r²SCAN+U gives Mo₄O₁₁ (Cc) a conventional cell volume of 3694 Å³ and a number of atoms in the cell of 240.
WC gives CsRb₃Se₂ (P-4m2) a volume of the conventional unit cell of 261.7 Å³ and a number of formula units Z of 1.